DFT results

- LiTi2N3 in Cmcm: DFT (r2SCAN) total spin moment 0.00 μB/formula unit
- B4KO6 in P-3, no. 147: DFT (r2SCAN) total spin moment per formula unit 0.00 μB
- Y16CrSe15S16 in Cm: DFT (r2SCAN) (remark: the magnetic order is undecided) magnetic moment 3.99 μB/formula unit
- Ti2NS2 in P-3m1: vdW-DF-cx magnetic moment per formula unit 0.00 μB